Simulation summary

compound, symmetry, method, result
Al4 Mg1 Sr1, "P6/mmm, #191", LDA, cell volume 127.7 Å³; number of formula units Z 1; volume per atom 21.29 Å³
Cl3 Mg1 Tl1, "Pnma, #62", r²SCAN+rVV10, cell volume (20 atoms) 481.4 Å³
O6 Sr1 V2, "C2/m, #12", r2SCAN, cell volume (36 atoms) 518.4 Å³
Mo5 Ta3, "Imm2, #44", EAM (force field), cell volume 262.5 Å³; number of atoms in the cell 16; volume per atom 16.41 Å³
normal spinel Mg2SnO4, Fd-3m, r2SCAN, cell volume 630.0 Å³; number of atoms in the cell 56; volume per atom 11.25 Å³
Cl4 Gd1, "C2/m, #12", r²SCAN+rVV10, cell volume 612.8 Å³; number of atoms in the cell 20
Ga4 Pd7 Sm3, "Immm, #71", r2SCAN, cell volume 514.9 Å³; number of atoms in the cell 28
Ge1 O4 Si1, "Pmn2₁, #31", PBE, cell volume (12 atoms) 106.6 Å³
Cs2 Pu1 S4 Th1, "P2/m, #10", r²SCAN+rVV10, cell volume 243.7 Å³; number of atoms in the cell 8; volume per atom 30.46 Å³
Ga5N4P, R3m, HSE06, cell volume (hexagonal axes) 387.4 Å³; number of atoms in the cell 30
Ag1 Au6 Li1, "Cmmm, #65", r²SCAN+D3(BJ)-ATM, cell volume 269.0 Å³; number of formula units Z 2
Mo1 Nb6 W1, "Cmmm, #65", r2SCAN, cell volume 276.9 Å³; number of formula units Z 2; volume per atom 17.30 Å³
Cs, "Im3̄m, #229", PET-OMAD-S (machine-learned potential), cell volume (2 atoms) 216.1 Å³; volume per atom 108.1 Å³
C4 Mo1 Ta1 Ti2, "P6₃/mmc, #194", r2SCAN, cell volume 165.9 Å³; number of formula units Z 2; volume per atom 10.37 Å³
w-BN, -, PET-OMAD-S (machine-learned potential), cell volume (Z = 2) 23.50 Å³
MnCoSi2, P4/mmm, PET-OMat-S (machine-learned potential), cell volume 42.92 Å³; number of formula units Z 1
Cr1 Mn1 O4, "Cmmm, #65", PBE, cell volume 113.9 Å³; number of formula units Z 2
Cd1 Si1 Zn1, "P6̄m2, #187", PBE, cell volume 174.9 Å³; number of formula units Z 3; volume per atom 19.43 Å³
Cd1 Pt2 Zn1, "P4/mmm, #123", PBEsol, cell volume 61.02 Å³; number of formula units Z 1
CaLa4N4, I4/m, r2SCAN, cell volume (18 atoms) 366.1 Å³
Co1 Ni1 Pd2, "P1̄, #2", r2SCAN, cell volume 104.7 Å³; number of atoms in the cell 8; volume per atom 13.09 Å³
As4 Cs1 H4 Rb3, "P1, #1", r²SCAN+D4, cell volume (12 atoms) 318.1 Å³
Al1 Cs2 F6 Na1, "Fm3̄m, #225", HSE06, cell volume (Z = 4) 651.6 Å³; volume per atom 16.29 Å³
Sc3O4, Cmcm, r2SCAN, cell volume 310.0 Å³; number of atoms in the cell 28